DFT results

formula; space group; system; theory; Seebeck coefficient at 600 K (doping 1e+18 per cm³) [μV/K]; Seebeck coefficient at 600 K (doping 1e+19 per cm³) [μV/K]; Seebeck coefficient at 600 K (doping 1e+20 per cm³) [μV/K]; Seebeck coefficient at 600 K (doping 1e+21 per cm³) [μV/K]
Ca2Ag3AsO6; C2/m; mobile holes (h⁺); r2SCAN + spin-orbit coupling; 716; 519; 325; 158
YSe2; P2_1/c; mobile holes (h⁺); HSE06 + spin-orbit coupling; 565; 407; 210; 41